r2SCAN shifted to the HSE06 gap gives rhombohedral MgKP3O9 (space group R3, rhombohedral) a n(E ⊥ c) at 589 nm of 1.50 and a refractive index along the c axis at 589 nm of 1.49.
r2SCAN+rVV10 shifted to the HSE06 gap predicts that YbGeI4 (space group C2/m) has a refractive index at 589 nm normal to the bc plane of 2.31, a real part of the refractive index for E ∥ b at 589 nm of 2.59 and a refractive index along the c axis at 589 nm of 2.59.
r2SCAN+rVV10 shifted to the HSE06 gap gives GeHF5 (space group Cc) a refractive index at 589 nm normal to the bc plane of 1.36, a real part of the refractive index for E ∥ b at 589 nm of 1.37 and a refractive index along the c axis at 589 nm of 1.39.
r2SCAN+rVV10 shifted to the HSE06 gap predicts that tetragonal ZnTl3Cl5 (space group I4/mcm, tetragonal) has a n(E ⊥ c) at 589 nm of 2.13 and a refractive index along the c axis at 589 nm of 2.09.
As measured, LiScSi2O6 (C2/c) has a refractive index of 1.716 (spodumene type, at 589 nm, greatest principal value). r2SCAN shifted to the HSE06 gap predicts that LiScSi2O6 (space group C2/c) has a principal refractive index at 589 nm (55° from a) of 1.68, a real part of the refractive index for E ∥ b at 589 nm of 1.69 and a refractive index at 589 nm at 35° to the c axis of 1.69.
r2SCAN shifted to the HSE06 gap predicts that monoclinic PuYBa2O6 (space group C2/m, monoclinic) has a real part of the refractive index for E ∥ b at 589 nm of 2.04, a RI at 589 nm (almost normal to the bc plane) of 2.05 and a refractive index at 589 nm at 9° to the c axis of 2.06.
r2SCAN shifted to the HSE06 gap gives monoclinic Sr2H3B5O11 (space group C2, monoclinic) a refractive index at 589 nm at 62° to the c axis of 1.60, a real part of the refractive index for E ∥ b at 589 nm of 1.62 and a principal refractive index at 589 nm (24° from a) of 1.65.
r2SCAN+rVV10 shifted to the HSE06 gap gives rhombohedral CaGe3Br8 (space group R-3m, rhombohedral) a n(E ⊥ c) at 589 nm of 2.41 and a refractive index along the c axis at 589 nm of 2.31.
r2SCAN+rVV10 shifted to the HSE06 gap predicts that monoclinic Au3F8 (space group P2_1/c, monoclinic) has a principal refractive index at 589 nm (9° from a) of 1.71, an index of refraction at 589 nm almost perpendicular to the ab-plane of 2.02 and a real part of the refractive index for E ∥ b at 589 nm of 2.10.
r2SCAN+rVV10 shifted to the HSE06 gap gives monoclinic Al2SeSCl2 (space group Cm, monoclinic) an index of refraction at 589 nm almost perpendicular to the ab-plane of 1.96, a principal refractive index at 589 nm (8° from a) of 1.99 and a real part of the refractive index for E ∥ b at 589 nm of 2.04.
r2SCAN+U shifted to the HSE06 gap gives triclinic V2CrScO6 (space group P1, triclinic) a principal refractive index at 589 nm (56° from a) of 2.29, a refractive index at 589 nm at 23° to the c axis of 2.32 and a refractive index at 589 nm for light polarized at 28° to b of 2.40.
r2SCAN+U shifted to the HSE06 gap predicts that Bi2NiZrO6 (space group P21/c) has a real part of the refractive index for E ∥ b at 589 nm of 2.49, an index of refraction at 589 nm almost perpendicular to the ab-plane of 2.50 and a principal refractive index at 589 nm (8° from a) of 2.54.
r2SCAN+rVV10 shifted to the HSE06 gap predicts that C24H20N2O10 (space group P1) has a refractive index at 589 nm at 39° to the c axis of 1.54, a refractive index at 589 nm for light polarized at 28° to b of 1.87 and a principal refractive index at 589 nm (42° from a) of 2.12.
r2SCAN shifted to the HSE06 gap predicts that LiScIn4S8 (space group R3m) has a n(E ⊥ c) at 589 nm of 2.71 and a refractive index along the c axis at 589 nm of 2.74.
r2SCAN+U+rVV10 shifted to the HSE06 gap gives tetragonal MnK3Cl7 (space group P4/mbm, tetragonal) a n(E ⊥ c) at 589 nm of 2.40 and a refractive index along the c axis at 589 nm of 2.42.
r2SCAN+rVV10 shifted to the HSE06 gap predicts that trigonal SnTlLiBr6 (space group P-31c, trigonal) has a n(E ⊥ c) at 589 nm of 2.17 and a refractive index along the c axis at 589 nm of 2.21.